Calculated properties

intermetallic Sr<sub>2</sub>Rh (Fm-3m)
functional: r2SCAN
total magnetization per formula unit: 0.00 μ_B

intermetallic Hf<sub>2</sub>NiIr<sub>4</sub>Pt (P4/mmm)
functional: r2SCAN
total magnetization per formula unit: 0.00 μ_B

Pb<sub>3</sub>(BO<sub>3</sub>)<sub>2</sub> (C2/m)
functional: vdW-DF3-opt2
total magnetization per formula unit: 0.00 μ_B

zirconium molybdenum sulfide (ZrMoS<sub>4</sub>) (P2/m)
functional: LDA
total magnetization per formula unit: 0.00 μ_B

Zn<sub>4</sub>SeS<sub>3</sub> (P-43m)
functional: HSE06
total magnetization per formula unit: 0.00 μ_B

dysprosium magnesium titanium oxide (Dy<sub>2</sub>MgTiO<sub>6</sub>) (P2<sub>1</sub>/c)
functional: r2SCAN0
remark: 4f moments left out
total magnetization per formula unit: 0.00 μ_B

zinc tin phosphide (ZnSnP<sub>14</sub>) (Pnma)
functional: r2SCAN
total magnetization per formula unit: 0.00 μ_B

barium iron oxide (Ba<sub>3</sub>Fe<sub>2</sub>O<sub>8</sub>) (R-3m)
functional: HSE06
remark: another spin order may be lower
total magnetization per formula unit: 6.00 μ_B

intermetallic MnNiAl<sub>2</sub> (P4/mmm)
functional: PBEsol+SOC
total magnetization per formula unit: 2.21 μ_B

DyHO2 (P21/m)
functional: HISS
remark: other calculations of this phase find no net moment
total magnetization per formula unit: 5.0 μ_B

hafnium vanadium oxide (Hf<sub>3</sub>VO<sub>8</sub>) (Pm)
functional: r2SCAN
remark: another spin order may be lower
total magnetization per formula unit: 1.00 μ_B

magnesium gold tin sulfide (MgAu<sub>2</sub>SnS<sub>4</sub>) (P2)
functional: r2SCAN
total magnetization per formula unit: 0.00 μ_B

intermetallic La<sub>3</sub>Cd<sub>2</sub>Al<sub>7</sub> (R-3m)
functional: r2SCAN
total magnetization per formula unit: 0.00 μ_B

lutetium sesquiselenide (Lu<sub>2</sub>Se<sub>3</sub>) (Cmcm)
functional: r2SCAN
total magnetization per formula unit: 0.00 μ_B

yavapaiite-type BaMoP<sub>2</sub>O<sub>8</sub>
functional: PBEsol+U
remark: other calculations of this phase find no net moment
total magnetization per formula unit: 2.00 μ_B

Ba3Co2Ge4O14 (C2)
functional: r2SCAN
total magnetization per formula unit: 0.00 μ_B

calcium manganese technetium oxide (Ca<sub>2</sub>MnTc<sub>3</sub>O<sub>9</sub>) (Pnma)
functional: r2SCAN+U
total magnetization per formula unit: 0.00 μ_B

cubic chromium(III) nitride
functional: LDA
remark: not the ground state
total magnetization per formula unit: 1.82 μ_B

zirconium manganese sulfide (ZrMn<sub>2</sub>S<sub>6</sub>) (P-3m1)
functional: LDA
total magnetization per formula unit: 5.85 μ_B

Al<sub>2</sub>Si<sub>2</sub>O<sub>7</sub> (C2/c)
functional: HSE06
total magnetization per formula unit: 0.00 μ_B

MgHfBr6 (R3)
functional: r2SCAN+U
total magnetization per formula unit: 0.00 μ_B

KPt<sub>7</sub>(CN)<sub>15</sub> (C2)
functional: r2SCAN
total magnetization per formula unit: 0.00 μ_B

ScIn5S4 (P-3)
functional: r2SCAN+rVV10
total magnetization per formula unit: 0.00 μ_B

hafnium tantalum oxide (Hf<sub>3</sub>Ta<sub>2</sub>O<sub>11</sub>) (P2<sub>1</sub>/c)
functional: HSE06
total magnetization per formula unit: 0.00 μ_B